First-principles data

When SrAg$_2$AuBr$_8$ [P2/m] is calculated with r2SCAN+rVV10, the energy above hull is 91 meV/atom, the cohesive energy is 2.73 eV/atom, the states at Fermi level is 0.34 per eV per atom, the unenhanced Sommerfeld coefficient is 9.7 mJ/(mol K²), the density is 5.13 g/cm³ and the formation energy with spin-orbit coupling is -0.737 eV/atom.
We ran r2SCAN on Sr$_2$RhIr$_3$Si$_4$ [P-4m2] and found that its energy above hull is 73 meV/atom, its cohesive energy is 5.80 eV/atom, its states at Fermi level is 0.42 per eV per atom, its unenhanced Sommerfeld coefficient is 9.8 mJ/(mol K²), its density is 9.13 g/cm³ and its formation energy with spin-orbit coupling is -0.885 eV/atom.